Task: estimate the r²SCAN+U result for Co<sub>2</sub>FeO<sub>4</sub> (No. 74) (at T = 300 K).
Answer: frequency at which the normalised accumulated lattice thermal conductivity for 100 nm crystallites reaches 50% 111 cm^-1 and frequency at which the normalised accumulated lattice thermal conductivity for 100 nm crystallites reaches 90% 263 cm^-1

Q: What does r2SCAN give for LiZnPO<sub>4</sub> (No. 33) (at T = 600 K)?
A: The frequency at which the normalised accumulated lattice thermal conductivity for 100 nm crystallites reaches 50% is 58 cm^-1 and the frequency at which the normalised accumulated lattice thermal conductivity for 100 nm crystallites reaches 90% is 102 cm^-1.

Q: What does r²SCAN+rVV10 give for Cs<sub>2</sub>Ni<sub>3</sub>Se<sub>4</sub> (No. 69) (at T = 300 K)?
A: The frequency at which the normalised accumulated lattice thermal conductivity for 100 nm crystallites reaches 50% is 45 cm^-1 and the frequency at which the normalised accumulated lattice thermal conductivity for 100 nm crystallites reaches 90% is 127 cm^-1.

Task: estimate the r2SCAN result for LSO (Lu<sub>2</sub>SiO<sub>5</sub>) (at T = 300 K).
Answer: frequency at which the normalised accumulated lattice thermal conductivity for 100 nm crystallites reaches 50% 57 cm^-1 and frequency at which the normalised accumulated lattice thermal conductivity for 100 nm crystallites reaches 90% 198 cm^-1